Si40N40O20 glass, tantalum at the silicon position, average over sites by HSE06 (remark: this method failed its lab check in oxides; a learned potential made the glass) -> effective U for charge state 0 0.91 eV
Hf16.67Si16.67O66.67 glass, bismuth at the hafnium position, average over sites by HSE06 (remark: this method failed its lab check; a learned potential made the glass; only 2 of 6 sites gave a value) -> effective U for charge state 0 -0.44 eV, effective U for charge state -1 4.12 eV
Si36.36N18.18O45.45 glass, hydrogen at the nitrogen position, average over sites by HSE06 (remark: this method failed its lab check in oxides; a learned potential made the glass; HSE06 spreads holes too much in silica; only 1 of 6 sites gave a value) -> effective U for charge state 0 3.69 eV
Al25Hf12.5O62.5 glass, zirconium at the aluminum position, average over sites by HSE06 (remark: this method failed its lab check; a learned potential made the glass) -> effective U for charge state 0 0.13 eV
amorphous AlN, holes trapped by the film itself, mean over sites by HSE06 (remark: this method failed its lab check in oxides; a learned potential made the glass) -> effective U for charge state +1 0.08 eV